* (1 0 0)-oriented ScZr4N4 surface (I4/m): r2SCAN work function 2.74 eV
* WMoO6 (Amm2), (100) surface, ending in half a plane of O over MoO2, from the bulk band edges: HSE06 surface electron affinity 5.75 eV
* amorphous Al2O3, interstitial Al: HSE06 (remark: this method failed its lab check; a learned potential made the glass) standard deviation over sites of the transition level above valence band (+3/+2) 0.25 eV, standard deviation over sites of the transition level above valence band (+2/+1) 0.30 eV, standard deviation over sites of the transition level above valence band (+3/+1) 0.13 eV
* Zr2RuGa3 (P63/mmc): r2SCAN electrons per atom (filled shells, Ga 4p) 2.3, band centre from the Fermi level (filled shells, Ga 4p) -3.70 eV
* Ba4SiGeS4Se4 (Pm): PBEsol static dielectric constant 12.4
* bismuth scandate (P21/c): r2SCAN field gradient Vzz (Bi) -37.6 ×10²¹ V/m², field gradient's asymmetry (Bi) 0.90, quadrupole coupling size (Bi) 384 MHz, highest NQR line (Bi) 59.6 MHz, field gradient Vzz (Sc) -2.75 ×10²¹ V/m², field gradient's asymmetry (Sc) 0.58
* CsK3O2 (Pn-3m): r²SCAN+rVV10 shifted to the HSE06 gap direct absorption at 589 nm 0.00 per μm, efficiency of an ideal solar cell 0.5 μm thick by direct absorption 0.9 %
* Sr2CaMoO6 (P21/c): r2SCAN depth of the self-trapped electron's level 1.23 eV, electron self-trapping energy 0.35 eV, self-trapping energy of an electron on a metal or metalloid 0.35 eV
* Na2LiY3Se6 (C2/m): r²SCAN+rVV10 mean electron effective mass 0.50 electron masses
* CdIn4Sb4Se (R3m): r²SCAN+rVV10 mean phonon frequency 118 cm-1, Debye temperature of the mean phonon frequency 226 K, zero point energy 21.9 meV/atom, isochoric specific heat at 298 K 0.212 J/(g K)
* Ac3Si2S8I (C2/c), Mg on Ac's site, site 8f at 0.2 0.38 0.68: r²SCAN+rVV10 with HSE06 band edges zero phonon line (electron capture at charge 0) 2.93 eV, relaxation energy (electron capture at charge 0) 0.91 eV, mean phonon energy (electron capture at charge 0) 36 meV, lower bound on the Huang Rhys factor (electron capture at charge 0) 25.5, classical barrier to nonradiative capture (electron capture at charge 0) 1.13 eV, emission peak if radiative (electron capture at charge 0) 2.02 eV
* Zn4BeS5 (I-4m2), interstitial Zn: r²SCAN with HSE06 band edges (remark: further charges may be stable) unpaired electrons (charge +2) 0.00, unpaired electrons (charge +1) 1, unpaired electrons (charge 0) 0.00
* W5Se6Te4 (P-3m1), constrained to the Pt5Se6Te4 lattice: HISS density of states within about 0.4 eV of the Fermi level 0.507 states/eV per atom
* Ba3ZnPtO6 (R-3c), point defect O_i: r²SCAN with HSE06 band edges transition level above valence band (0/-2) 2.02 eV, transition level below conduction band (0/-2) 2.29 eV
* ZrGeS3Se (Cmc21): r²SCAN+rVV10 volume 22.4 Å³ per atom
* rock-salt zirconium carbide: HSEsol Debye temperature 742 K [measured: Debye temperature 649 K (calorimetric, per gram-atom basis, average or preferred value, low-temperature heat capacity)]